[r2SCAN meta-GGA] SrZn3 [Pnma]: unit cell volume (16 atoms) = 349.8 Å³
[HSE06 hybrid DFT] strontium tellurite (SrTeO₃) [P2₁/c]: volume of the unit cell = 348.0 Å³, number of formula units Z = 4, volume per atom = 17.40 Å³
[BEEF-vdW] InGeP [P6₃mc] (remark: doubtful: it relaxed to a cell whose proportions differ from the given one's by over 8%): unit-cell volume = 144.8 Å³, number of atoms in the cell = 6
[r2SCAN meta-GGA] GaZrAu₂ [Fm-3m]: volume of the unit cell (16 atoms) = 289.9 Å³